amorphous La-Sr-O (cation ratio La:Sr = 50:50); r²SCAN+rVV10 (remark: a learned potential made the glass; this method failed its lab check; its conductivities tend to be low); thermal conductivity (Allen-Feldman, 100 K): 0.435 W/mK; thermal conductivity (Allen-Feldman, 150 K): 0.545 W/mK; thermal conductivity (Allen-Feldman, 200 K): 0.609 W/mK; thermal conductivity (Allen-Feldman, 250 K): 0.647 W/mK; thermal conductivity (Allen-Feldman, 400 K): 0.699 W/mK; thermal conductivity (Allen-Feldman, 500 K): 0.713 W/mK